First-principles data

* ordered EuI1.5Br0.5 (Pmc21): r2SCAN+rVV10, under hydrostatic pressure B (hydrostatic compression) 26 GPa
* wurtzite-stannite Cu2ZnSiS4: PBEsol, under hydrostatic pressure B (hydrostatic compression) 90 GPa
* Ba3WO5Cl2 (Imm2): r2SCAN+rVV10, under hydrostatic pressure B (hydrostatic compression) 44 GPa